TaAu5 in P4/mmm, #123
functional: PET-OMAD-S (machine-learned potential)
unit cell volume: 101.7 Å³
number of formula units Z: 1

TcPt3 in Pm-3m, #221
functional: r²SCAN
cell volume V (Z = 1): 61.32 Å³
volume per atom: 15.33 Å³

CuAlS2 in R-3m, #166
functional: PBEsol
cell volume V (hexagonal axes, 12 atoms): 218.9 Å³
volume per atom: 18.24 Å³

BaSrCu2 in P4/mmm, #123
functional: LDA
cell volume: 98.99 Å³
number of formula units Z: 1

SrCaLa4In2N2 in I4/mmm, #139
functional: CHGNet 0.3.0 (machine-learned potential)
cell volume V: 545.8 Å³
number of formula units Z: 2

TiW2 in Fmmm, #69
functional: EAM (force field)
unit cell volume: 197.2 Å³
number of formula units Z: 4

Mo5Pt3 in Cmmm
functional: PET-MAD-S 1.6 (machine-learned potential)
volume of the conventional unit cell: 243.1 Å³
number of formula units Z: 2

CuAu-ordered InGaP2 in P-4m2, #115
functional: LDA
unit cell volume: 89.02 Å³
number of formula units Z: 1

ScHfAl2 in P4/mmm, #123
functional: r²SCAN
volume of the unit cell: 75.88 Å³
number of formula units Z: 1
volume per atom: 18.97 Å³

HfSnS2Se2 in P3m1, #156
functional: optB88-vdW
unit cell volume (6 atoms): 149.2 Å³

Cr2N in I41/amd, #141
functional: r²SCAN
volume of the unit cell: 136.1 Å³
number of atoms in the cell: 12
volume per atom: 11.34 Å³

TiZr4S3Se7 in P3m1
functional: HSE06+D3(BJ)
volume of the unit cell: 335.5 Å³
number of formula units Z: 1

BaNb2O6 in Pbam, #55
functional: MACE-MPA-0 (machine-learned potential)
cell volume V (18 atoms): 262.0 Å³
volume per atom: 14.56 Å³

Cu2ZnPbS4 in I-42m, #121
functional: SevenNet-0 (machine-learned potential)
conventional cell volume (16 atoms): 339.8 Å³

AlTaO4 in I41/amd, #141
functional: PBEsol
cell volume (Z = 4): 253.7 Å³
volume per atom: 10.57 Å³

Zn6STe5 in C2/m, #12
functional: PBEsol
unit cell volume: 520.9 Å³
number of atoms in the cell: 24